Calculated properties

vdW-DF3-opt2 predicts that Gd(NO3)(OH)2 (space group P2_1) has a spin contribution to the Gd magnetic moment of 6.84 Bohr magnetons.